Computed values

Sr₂₄GaIr₇O₄₈ (P1̄, #2); DFT (r2SCAN); cell volume: 1131 Å³; number of formula units Z: 1
LuSb3O6 (Pc); DFT (r2SCAN); volume of the conventional unit cell: 303.0 Å³; number of atoms in the cell: 20
Co2Au10In3Sn (Cm); DFT (r2SCAN) (remark: doubtful); cell volume: 573.1 Å³; number of atoms in the cell: 32
beta-Ti₃Au; MS2; volume of the conventional unit cell: 130.2 Å³; number of formula units Z: 2
rubidium hexafluoroplatinate(IV) (Fm3̄m, #225); DFT (LDA); unit cell volume (Z = 4): 559.8 Å³; volume per atom: 15.55 Å³
iron diboride (Pnma, #62); DFT (r2SCAN); cell volume V: 84.93 Å³; number of atoms in the cell: 12
Zn₂PdAl (F4̄3m, #216); PET-MAD-S 1.6 (machine-learned potential); conventional cell volume: 226.6 Å³; number of formula units Z: 4
TaW (Cmmm, #65); DFT (PBEsol); unit cell volume: 66.07 Å³; number of atoms in the cell: 4
B2 nickel monoaluminide; LAK; unit cell volume (2 atoms): 24.20 Å³; volume per atom: 12.10 Å³
Zr₂AgAl (Pmm2, #25); PET-MAD-S 1.6 (machine-learned potential) (remark: doubtful: it relaxed to a cell whose proportions differ from the given one's by over 8%); unit cell volume (Z = 1): 78.18 Å³
Cd3MgZn2Te6 (P31m); DFT (LDA); unit cell volume: 376.1 Å³; number of formula units Z: 1
TaTiRu₃Co₃ (P4mm, #99); DFT (PBEsol); unit cell volume (Z = 1): 101.6 Å³; volume per atom: 12.70 Å³
IrZrP₂ (P4/nmm, #129); SevenNet-0 (machine-learned potential); unit-cell volume (Z = 2): 128.3 Å³
Mg2Pt3Al9 (Cmcm); DFT (r2SCAN); unit cell volume (56 atoms): 911.7 Å³
Y₄BiTe₃ (I4/mmm, #139); DFT (PBEsol); volume of the conventional unit cell (Z = 2): 458.2 Å³; volume per atom: 28.64 Å³
Au4AsP5 (Cm); DFT (PBEsol); unit cell volume: 380.8 Å³; number of formula units Z: 2; volume per atom: 19.04 Å³
scandium(III) fluoride (R3̄c, #167); PET-OMAD-S (machine-learned potential) (remark: doubtful); unit cell volume (hexagonal axes): 390.7 Å³; number of atoms in the cell: 24
TaCrFe₄ (P3̄m1, #164); DFT (r2SCAN); cell volume V (Z = 2): 158.4 Å³
rock-salt tin monophosphide; PBE+D3(BJ); volume of the unit cell (Z = 4): 171.4 Å³
Cd₆S₅Se (P3m1, #156); PW91; unit cell volume: 314.7 Å³; number of formula units Z: 1
Mo₂Ru₃Al (Cmmm, #65); DFT (PBEsol); cell volume V: 167.9 Å³; number of formula units Z: 2
Ga4Al3As7 (R3m); DFT (LDA); unit cell volume (hexagonal axes): 935.0 Å³; number of atoms in the cell: 42
SrCuPb (P6₃/mmc, #194); MS0 (remark: doubtful: it relaxed to a cell whose proportions differ from the given one's by over 8%); cell volume (6 atoms): 166.9 Å³; volume per atom: 27.81 Å³
LiBSe2 (P3m1); revPBE+D3(BJ); unit cell volume: 69.15 Å³; number of formula units Z: 1